Computed values

Formula	Space group	System	Method	Remark	Result
cubic ordered Zn₀.₇₅Cd₀.₂₅	Pm3̄m	-	WC	-	DOS within ~0.2 eV of EF 0.323 states/eV per atom
orthorhombic La₂PtSi₃	Imm2	-	DFT (PBEsol)	-	DOS within ~0.2 eV of EF 0.453 states/eV per atom; Hill-averaged shear modulus GH 56.05 GPa; E_Hill 142.8 GPa; Hill-averaged Poisson ratio 0.274; isotropic aggregate VP 4.970 km/s; S-wave velocity of the polycrystalline material 2.773 km/s
Ni3Mg	I4/mmm	on the lattice of Pd3Mg	DFT (PBEsol)	doubtful: the average over energy may be far from the value at the Fermi level itself, and can even change the other way	DOS within ~0.2 eV of EF 1.435 states/eV per atom
tetragonal Zr₂InGe	P4/mmm	same cell size and shape as Ti₂InGe	DFT (PBEsol)	-	DOS within ~0.2 eV of EF 0.346 states/eV per atom; Fermi-surface average of vF 6.378 10⁵ m/s
tetragonal La₄P₃Se	I4/mmm	same cell size and shape as Y₄P₃Se	HSE12s	-	DOS within ~0.2 eV of EF 0.190 states/eV per atom
CoSe2	C2/m	-	WC	-	DOS within ~0.2 eV of EF 0.355 states/eV per atom
cubic Mg₃ZrIr₄	Im3̄m	-	DFT (PBEsol)	-	DOS within ~0.2 eV of EF 0.303 states/eV per atom
tetragonal PdPtSi	P4/nmm	-	HSE06 hybrid DFT	-	DOS within ~0.2 eV of EF 0.206 states/eV per atom
trigonal ZrCo₂P₂	P3̄m1	under an applied pressure of 4.5 GPa	r2SCAN meta-GGA	-	DOS within ~0.2 eV of EF 0.793 states/eV per atom
cubic MnCu₂Ga	Fm3̄m	-	rSCAN	-	DOS within ~0.2 eV of EF 0.303 states/eV per atom; Fermi-surface average of vF 8.410 10⁵ m/s; spin polarization ratio near the Fermi energy -9.83 %; largest local spin magnetic moment μ_spin 3.874 μB
trigonal Hf₂NbSe₂Te₄	P3m1	under uniaxial strain of +0.5% in the [112̄0] direction	DFT-LDA	-	DOS within ~0.2 eV of EF 0.402 states/eV per atom; strain-induced change in total energy 0.197 meV/atom; uniaxial stress (tension positive) 0.496 GPa
tetragonal BaAgSi₃	I4mm	-	DFT-LDA	-	DOS within ~0.2 eV of EF 0.220 states/eV per atom